[r2SCAN+rVV10 shifted to the HSE06 gap] C₆H₈CaN₂O₈S₂ [P1̄]: optical absorption edge at 1 μm⁻¹ (direct transitions only) = 3.56 eV, calculated absorption threshold measured from the band-gap energy = 0.02 eV, optical absorption edge at 10 μm⁻¹ (direct transitions only) = 3.64 eV, α_dir(589 nm) = 0.00 per μm, photovoltaic efficiency limit of a 0.5 μm film from direct optical transitions = 1.0 %
[r2SCAN meta-GGA] P-Ti₃AlC, Sn in dilute solid solution (remark: it replaces Al; with a chemical potential of -0.95 eV for the replaced atom): solution energy relative to the elemental solute = -0.97 eV
[an optimally tuned hybrid (PBE-based, with a spin-orbit correction)] zinc beryllium aluminum oxide Zn₃BeAl₈O₁₆ [P6₃mc]: calculated smallest vertical gap minus fundamental gap at the optimally tuned hybrid level = 0.00 eV
[r2SCAN meta-GGA] Ag₅Au₇ intermetallic [C2/m]: Ag 4d PDOS per atom integrated over occupied states = 9.9, occupied Ag 4d band center relative to the Fermi level = -4.63 eV, Au 5d PDOS per atom integrated over occupied states = 9.8, occupied Au 5d band center relative to the Fermi level = -4.29 eV
[r2SCAN meta-GGA] A15 W₃Si: electronic density of states at the Fermi level N(EF) = 0.38 per eV per atom
[DFT (PBEsol)] Mg3HgSe4 [P-43m]: static dielectric constant ε0 = 9.8
[r2SCAN meta-GGA] strontium silver oxide Sr₄Ag₂O [I4/mmm]: electronic density of states at the Fermi level N(EF) = 0.35 per eV per atom
[r2SCAN meta-GGA] indium phosphide InP₃ [R3̄m]: dip position in the reflection spectrum = 500 nm, reflectivity at the bottom of the spectral dip = 42 %